Computed values

Calculations on BaZnGe in No. 194 with BEEF-vdW yield a volume of the conventional unit cell of 172.4 Å³, a number of atoms in the cell of 6 and a volume per atom of 28.73 Å³. With PET-OMAD-S (machine-learned potential), we obtain for Hg2SiGe2 in Cm a unit cell volume of 468.5 Å³ and a number of formula units Z of 4. Calculations on Si6CSn2Ge3 in C2 with SevenNet-0 (machine-learned potential) yield a volume of the unit cell of 501.3 Å³ and a number of atoms in the cell of 24. With r²SCAN, we obtain for heptascandium decachloride (Sc7Cl10) in No. 8 a unit cell volume (34 atoms) of 840.5 Å³. With r2SCANh, we obtain for Ba2Hf3O8 in No. 115 a conventional cell volume (52 atoms) of 744.6 Å³. With r²SCAN, we obtain for ScAu2 in No. 227 a volume of the unit cell of 464.2 Å³ and a number of atoms in the cell of 24. Calculations on Cs2Li4PSb in No. 25 with PBEsol+D3(BJ)+SOC yield a conventional cell volume of 203.7 Å³, a number of formula units Z of 1 and a volume per atom of 25.46 Å³. With r²SCAN, we obtain for Ag5AuCd4 in No. 2 a cell volume V (Z = 1) of 184.2 Å³ and a volume per atom of 18.42 Å³. With r²SCAN, we obtain for ScTiCu4 in No. 123 a unit-cell volume of 83.76 Å³ and a number of atoms in the cell of 6. Calculations on Ir5Co3 in No. 123 with PBEsol yield a unit cell volume of 101.4 Å³, a number of atoms in the cell of 8 and a volume per atom of 12.67 Å³. With r²SCAN, we obtain for MgIn2Ga6 in No. 191 a unit cell volume (Z = 1) of 184.9 Å³ and a volume per atom of 20.54 Å³. With PET-OMAD-S (machine-learned potential), we obtain for vacancy-ordered double perovskite dicesium tin hexaiodide a unit cell volume (36 atoms) of 1534 Å³. Calculations on SrAl2Po4 in I422 with PBEsol yield a conventional cell volume (14 atoms) of 481.9 Å³. With PBEsol, we obtain for Zn2VS4 in No. 82 a unit cell volume (Z = 2) of 282.9 Å³. Calculations on W2S3Se in No. 156 with rev-vdW-DF2 yield a unit-cell volume of 219.9 Å³ and a number of formula units Z of 2. With PBEsol, we obtain for Ba3SrPd4Te4 in No. 5 a cell volume V of 670.0 Å³ and a number of formula units Z of 2.